Computed values

1. In4La2PtLi (space group Pm): r2SCAN unit cell volume 193.8 Å³, number of atoms in the cell 8
2. Rb2U3S6 (space group C2/m): r2SCAN+rVV10 conventional cell volume (22 atoms) 673.6 Å³
3. LaPt2Al3 (space group P6/mmm): r2SCAN cell volume V 111.5 Å³, number of atoms in the cell 6
4. K2NiF4-type Ba2ZrO4: r2SCAN unit cell volume (Z = 2) 237.2 Å³, volume per atom 16.94 Å³
5. RbTi2(PO4)3 (space group R-3c): r2SCAN volume of the unit cell (hexagonal axes, 108 atoms) 1423 Å³
6. Co4Si3Ge5 (space group P-43m, No. 215): PBEsol cell volume V 165.1 Å³, number of formula units Z 1
7. CsScP2Se7 (space group C2, No. 5): r2SCAN+rVV10 unit cell volume (22 atoms) 643.7 Å³
8. Sc(AsF6)F2 (space group P212121, No. 19): r2SCAN+rVV10 volume of the unit cell 556.8 Å³, number of atoms in the cell 40
9. Ba2CuO2Cl (space group R-3m, No. 166): SevenNet-0 (machine-learned potential) cell volume V (hexagonal axes) 460.7 Å³, number of atoms in the cell 18
10. In3Al3As2N3Sb (space group Cm, No. 8): PBEsol conventional cell volume (Z = 2) 457.5 Å³, volume per atom 19.06 Å³
11. LuNiGa (space group Imm2, No. 44): r2SCAN unit-cell volume 204.5 Å³, number of atoms in the cell 12
12. CaTiF6 (space group Fm-3m, No. 225): r2SCAN+D3(BJ) unit-cell volume (32 atoms) 556.0 Å³